orthorhombic HfMoGe [Pnma] by DFT (r2SCAN) -> C44 115 GPa, C55 96.8 GPa, C66 139 GPa
CrNi4 [I4/m], (110) surface, 11.7 Å film by optB88-vdW -> D(E) averaged from about 0.2 eV below to about 0.2 eV above E_F 1.421 states/eV per atom
orthorhombic Co5Al6 [Immm], [100] axis strained uniaxially by -0.8% by PET-OMat-S (machine-learned potential) -> V/N 12.4 A^3/atom
orthorhombic ZrTi3N2 [Amm2], (010) face, 13.9 Å thin film by DFT (PBEsol) -> D(E) averaged from about 0.2 eV below to about 0.2 eV above E_F 0.711 states/eV per atom
VFe2Ni6 [C2/m] by r2SCAN+SOC -> spin part of the magnetisation 0.92 T
fluorite zirconium(IV) oxide, neutral Vac_O, oxygen-rich environment by DFT (r2SCAN) -> defect formation energy 6.14 eV
monoclinic CoPtGe [P21/m] by DFT (r2SCAN) -> absolute value of the nuclear quadrupole coupling constant of germanium 14.4 MHz, frequency of the uppermost Ge NQR line 2.37 MHz
rhombohedral Mg3Al2Se6 [R3], at 600 kelvin by r2SCAN+rVV10 -> κ_L,a 2.1 W/mK, κ_lat (b axis) 2.1 W/mK, phonon thermal conductivity parallel to c 2.2 W/mK
rhombohedral Y3ZrIr8 [R3m] by DFT (r2SCAN) -> shear modulus of elasticity 98.6 GPa, E-modulus 258 GPa, transverse contraction ratio 0.31, ρ 14.9 g/cm^3, bulk modulus B 225 GPa, universal elastic anisotropy (A_U) 0.24
BaGa2O(BO3)2 [R32] by DFT (r2SCAN) -> n (E ⊥ c) 1.614, refractive index for light polarized along the c axis 1.576
YScPTe [R3m] by DFT (r2SCAN) -> wavelength of the reflectance dip 560 nm, minimum reflectance of the dip 31 %
orthorhombic CaScCuTe3 [Cmcm] by DFT (LDA) -> V/N 24.4 A^3/atom